Computed values

With DFT-PBEsol, we obtain for PtLa₂O₄ [I4/mmm] a volume of the conventional unit cell of 204.4 Å³ and a number of atoms in the cell of 14.

Calculations on Ag₄ScMg₃ [Im3̄m] with DFT (LDA) yield a unit cell volume (16 atoms) of 279.9 Å³.

Calculations on MgLaNSe [P3m1] with DFT (r2SCAN) yield a unit-cell volume of 87.36 Å³, a number of atoms in the cell of 4 and a volume per atom of 21.84 Å³.

Calculations on SbNO2H6 [Cmmm] with rev-vdW-DF2 yield a unit cell volume of 211.2 Å³, a number of atoms in the cell of 20 and a volume per atom of 10.56 Å³.

Calculations on Sn₄AlPd₂ [R3̄m] with DFT (r2SCAN) yield a unit cell volume (hexagonal axes, 21 atoms) of 461.4 Å³.

Calculations on EuB₆ [Pm3̄m] with PET-OMat-S (machine-learned potential) yield a unit cell volume (Z = 1) of 71.99 Å³.

With rVV10, we obtain for GaRh₅As [P4/mmm] a unit-cell volume of 107.9 Å³ and a number of formula units Z of 1.

With DFT (r2SCAN), we obtain for InAu₄La₂Si₃ [P4̄m2] a unit cell volume (10 atoms) of 207.3 Å³.

With DFT (r2SCAN), we obtain for Cd4SSe2Te [R3m] a cell volume (hexagonal axes, 24 atoms) of 706.5 Å³.

Calculations on Li₄Si₂H [Cmmm] with DFT (r2SCAN) yield a unit cell volume of 181.4 Å³ and a number of atoms in the cell of 14.

With DFT (r2SCAN), we obtain for marcasite FeS₂ [Pnnm] a unit cell volume of 80.84 Å³ and a number of formula units Z of 2.

With rVV10, we obtain for 3R-MoS2 [R3m] a volume of the unit cell (hexagonal axes) of 166.2 Å³, a number of formula units Z of 3 and a volume per atom of 18.46 Å³.

Calculations on BaSO₄ [Cmcm] with DFT-PBE yield a cell volume (24 atoms) of 420.5 Å³.

Calculations on NaCl-type ScSb with DFT-PBE yield a cell volume (8 atoms) of 204.5 Å³ and a volume per atom of 25.56 Å³.

Calculations on Ga₂TeSe [R3̄m] with PET-OMat-S (machine-learned potential) yield a volume of the unit cell (hexagonal axes) of 285.0 Å³ and a number of atoms in the cell of 12.

Calculations on MoPt2Cd [P4/mmm] with hybrid DFT (HSE06) yield a cell volume (Z = 1) of 63.78 Å³ and a volume per atom of 15.94 Å³.

With DFT-PBEsol, we obtain for Li2ZnSnS4 [Pc] a unit cell volume of 339.1 Å³ and a number of formula units Z of 2.

Calculations on Pd2HfIn [Fm-3m] with vdW-DF3-opt2 yield a unit cell volume of 279.7 Å³ and a number of formula units Z of 4.

With r²SCAN+rVV10, we obtain for InSb₃Se₆ [P2₁/m] a unit cell volume of 551.2 Å³, a number of formula units Z of 2 and a volume per atom of 27.56 Å³.

With DFT (r2SCAN), we obtain for Sn₅Ba [P6/mmm] a unit cell volume (6 atoms) of 182.3 Å³.

With DFT (r2SCAN), we obtain for NbCu₆O₈ [I422] a volume of the conventional unit cell of 380.7 Å³, a number of atoms in the cell of 30 and a volume per atom of 12.69 Å³.

Calculations on RhLuH₆ [R3̄m] with PET-OMat-S (machine-learned potential) yield a cell volume (hexagonal axes, 24 atoms) of 189.3 Å³ and a volume per atom of 7.889 Å³.

Calculations on AlCu7 [P2/m] with BEEF-vdW yield a conventional cell volume (8 atoms) of 100.8 Å³ and a volume per atom of 12.59 Å³.

Calculations on Mo₂W₃Si₁₀ [Fmmm] with PET-MAD-S 1.6 (machine-learned potential) yield a unit cell volume of 798.6 Å³, a number of atoms in the cell of 60 and a volume per atom of 13.31 Å³.

With DFT-PBEsol, we obtain for W₂AlTlO₈ [P3̄m1] a cell volume of 198.0 Å³, a number of atoms in the cell of 12 and a volume per atom of 16.50 Å³.

Calculations on FeCoPdNi [Pmmm] with vdW-DF-cx yield a unit cell volume (4 atoms) of 47.37 Å³.

Calculations on ZnCu₂SiS₄ [Pmn2₁] with DFT (r2SCAN) yield a unit cell volume (16 atoms) of 286.6 Å³ and a volume per atom of 17.91 Å³.

With PBE+D3(BJ), we obtain for SbNbBi2Br2 [P-6m2] a unit cell volume of 155.2 Å³ and a number of atoms in the cell of 6.

Calculations on In₃Ba₄ [C2/c] with DFT (r2SCAN) yield a conventional cell volume (Z = 4) of 1130 Å³.

Calculations on Y₅N₄ [C2/m] with DFT (r2SCAN) yield a unit cell volume (108 atoms) of 1797 Å³ and a volume per atom of 16.64 Å³.

With DFT-PBEsol, we obtain for Fe5Pt4Pd [P4/mmm] a volume of the conventional unit cell (Z = 1) of 133.8 Å³.

Calculations on epsilon-FeSi with PET-OMat-S (machine-learned potential) yield a conventional cell volume of 87.91 Å³ and a number of formula units Z of 4.